Calculated properties

## O$_4$Sc$_2$Y(130) surface (Cmcm)
r²SCAN results
remark: on (130), next to Sc
barrier to splitting adsorbed H2 in r2SCAN: 0.11 eV
transition-state energy for splitting H2 in r2SCAN: -0.01 eV

## Hf$_5$MgN$_6$(131) surface (C2/m)
r²SCAN results
remark: on (131), next to Hf
barrier to splitting adsorbed H2 in r2SCAN: 0.47 eV
barrier to splitting gaseous H2 in r2SCAN: 0.344 eV
energy of H2's fragments side by side in r2SCAN: -0.94 eV
transition-state energy for splitting H2 in r2SCAN: 0.34 eV